compound & space group & case & functional & binding energy E_b for (Mg_Hf–Y_Hf)^-1 formed from Mg_Hf^0 + Y_Hf^-1 (energy cost of separating the pair) [eV] & binding energy E_b for (Mg_Hf–Y_Hf)^-3 formed from Mg_Hf^-2 + Y_Hf^-1 (energy cost of separating the pair) [eV] \\
\hline
monoclinic hafnium oxide & P21/c & yttrium-magnesium pair (Y_Hf–Mg_Hf) & HSE & 0.26 & -0.31 \\